An aluminum dopant on a zinc site in GeO$_{3}$Zn ilmenite (Δμ at the growth limit of lowest defect ΔH$_{f}$) was studied in r2SCAN with HSE06 band edges, where its formation energy at the VBM for charge state +1 equals -2.64 eV and its formation energy at the VBM for charge state 0 equals 1.76 eV.

Within r2SCAN with HSE06 band edges, a gallium vacancy in Ga$_{3}$O$_{14}$SbSi$_{2}$Sr$_{3}$ (P321) is found to have a zero-phonon line energy E$_{ZPL}$ for capture of an electron by the defect with charge +1 of 2.90 eV, a lattice relaxation energy for electron capture by the +1 charge state of 1.21 eV, a mean phonon energy E$_{ph}$ for capture of an electron by the +1 charge state of 67 meV, a classical electron capture barrier ΔE$_{b}$ (initial charge +1) of 0.59 eV, a free-to-bound emission peak (radiative electron capture, initial q = +1) of 1.69 eV and an emission bandwidth at 300 K for electron capture by a center of charge +1 of 0.72 eV.

Within DFT (r2SCAN), Ni$_{3}$P$_{4}$PtY$_{2}$ (P$\bar{4}$m2) is found to have an unscreened free-carrier plasma energy ħω_p of 3.93 eV, a minimum unscreened plasma energy over polarizations of 3.20 eV, an energy of the lowest plasmon mode of 18.75 eV, a total solar absorptance of an opaque surface of 46 %, a daylight transmittance of a 10 nm film of 26 % and a spectral width of the indefinite-permittivity range of 0.00 eV.

Cl on O's site in PrBO3 (Pnma) (site 4c at 0.1 0.25 0.57) was studied in DD-RSH-CAM (remark: 4f levels left out), where its ε(+/-) − E$_{v}$ equals 5.63 eV and its E$_{c}$ − ε(+/-) equals 2.39 eV.

Within PET-OMat-S (machine-learned potential), AgAuBaMg$_{2}$ (I4mm) (remark: without LO-TO splitting) is found to have a highest-frequency Γ mode without LO–TO splitting of 218 cm-1.

Within DFT (r2SCAN), B$_{6}$Co$_{20}$Mn$_{3}$ (Fm$\bar{3}$m) is found to have a mean phonon frequency ⟨ω⟩ for Mn atoms of 201 cm-1, a mean phonon frequency ⟨ω⟩ for Co atoms of 221 cm-1 and a mean phonon frequency ⟨ω⟩ for B atoms of 492 cm-1.

PtSnSe4 (C2/m) (at 300 K) was studied in r2SCAN+rVV10, where its median group velocity of heat-carrying phonons along the direction of lowest thermal conductivity equals 1.1 km/s and its κ-weighted median phonon lifetime for transport along the least conductive direction equals 85 ps.

BiCa$_{4}$OP (I4mm) was studied in DFT (r2SCAN), where its mean atomic volume equals 24.4 Å3/atom.

MnRu$_{5}$Ta$_{6}$ (Immm) was studied in DFT (r2SCAN), where its avg. Bader charge (Ta) equals 1.09 e, its avg. Bader charge (Mn) equals -0.41 e and its avg. Bader charge (Ru) equals -1.22 e.

Within r2SCAN with HSE06 band edges, a sulfur-on-cadmium antisite in CdS$_{3}$Zn$_{2}$ (Cc) (Δμ at the growth limit of lowest defect ΔH$_{f}$) is found to have a defect formation energy with E$_{F}$ halfway between the VBM and CBM of 2.21 eV.

Within hybrid DFT (HSE06), RbPbH2 (C2) is found to have a lowest ω$_{opt}$(Γ) (< 0 if imaginary) of 31.32 cm-1.

F$_{2}$O$_{6}$P$_{2}$Ti (P$\bar{3}$) was studied in r2SCAN+rVV10, where its upper limit of the phonon spectrum equals 1276 cm-1, its highest longitudinal-optic mode frequency at the Brillouin zone centre equals 1259 cm-1, its phonon band centre equals 500 cm-1, its Debye temperature from the mean phonon frequency equals 959 K, its width of the largest phonon bandgap equals 261 cm-1 and its vibrational zero-point energy equals 93.0 meV atom⁻¹.